| Formula | Space group | Case | Theory | Volume per atom [Å^3/atom] |
|---|---|---|---|---|
| DySc₂In₃Te₆ | C2/m, No. 12 | - | r²SCAN+rVV10 | 31.0 |
| Pd₃InSb₂ | Cmcm, No. 63 | - | r2SCAN | 20.3 |
| LiNbO3-type zinc tin trioxide | - | - | PET-OMAD-S (machine-learned potential) | 11.3 |
| Y₃BiN₂ | P6₃/mmc, No. 194 | - | r2SCAN | 19.0 |
| LiFeRh₄Ga₆ | C2/m, No. 12 | - | r2SCAN | 13.4 |
| Ti₂VCoZnSi | P2₁/m, No. 11 | - | r2SCAN | 13.8 |
| Rb₆NbP₄ | P6₃mc, No. 186 | - | r²SCAN+rVV10 | 35.8 |
| SnPbBiSbO₄Cl₂ | Amm2, No. 38 | 1 + 1 superlattice | r2SCAN | 19.2 |
| Zn₂MnF₆ | R3, No. 146 | - | r²SCAN+U | 12.9 |
| C2H2N2S | Pnma | - | MACE-MPA-0+D3(BJ) (machine-learned potential) | 13.0 |
| BaScAgS2Te | Cmcm | - | SevenNet-0 (machine-learned potential) | 26.3 |
| Rh₆CdIn₅ | Cmmm, No. 65 | - | r2SCAN | 16.4 |